With r²SCAN+rVV10, we obtain for Bi2Fe3O7 [P21] (remark: with spin-orbit coupling) a formation energy with respect to competing phases of 122 meV atom⁻¹. Calculations on Th2MnCoC2H2 [P42/mnm] with r2SCAN meta-GGA yield a formation energy with respect to competing phases of 107 meV atom⁻¹ and a total density of states (TDOS) at EF of 0.25 per eV per atom. Calculations on Bi2VTe5 [P-1] with r²SCAN+rVV10 yield a formation energy with respect to competing phases of 56 meV atom⁻¹.